DFT results

| compound | symmetry | functional | remark | result |
|---|---|---|---|---|
| AsOF | No. 33 | rVV10 | doubtful: it relaxed to a cell whose proportions differ from the given one's by over 8% | unit cell volume 198.6 Å³; number of formula units Z 4 |
| TiHfN | No. 65 | r²SCAN | - | unit cell volume (12 atoms) 165.7 Å³; volume per atom 13.81 Å³ |
| Nb7Mn6 | R-3m | PBEsol | - | unit cell volume (hexagonal axes) 558.8 Å³; number of formula units Z 3; volume per atom 14.33 Å³ |
| BaNpCl6 | R-3 | r²SCAN+U | - | unit cell volume (hexagonal axes, Z = 3) 803.3 Å³ |
| MoO₂ (molybdenum dioxide) | No. 62 | r²SCAN | - | unit cell volume (Z = 12) 387.7 Å³ |
| ZrGeSi₂O₈ | No. 5 | SevenNet-l3i5+D3(BJ) (machine-learned potential) | - | unit cell volume 383.2 Å³; number of atoms in the cell 24 |
| Pt₂Hf₃Sc | No. 26 | r²SCAN | - | unit cell volume (12 atoms) 242.8 Å³ |
| Sn9Si7 | Cm | PET-MAD-S 1.6 (machine-learned potential) | - | unit cell volume (32 atoms) 901.4 Å³; volume per atom 28.17 Å³ |
| FeSr₂LiN₂ | No. 131 | r²SCAN | - | unit cell volume 433.9 Å³; number of formula units Z 4; volume per atom 18.08 Å³ |
| AgPtBr₆ | No. 12 | rev-vdW-DF2 | - | unit cell volume (16 atoms) 459.3 Å³ |
| SnIn₂BeAs₂P₂ | No. 42 | r²SCAN | - | unit cell volume 766.1 Å³; number of formula units Z 4; volume per atom 23.94 Å³ |
| Pt₂YCa | No. 225 | HSE06 | - | unit cell volume (16 atoms) 335.0 Å³; volume per atom 20.94 Å³ |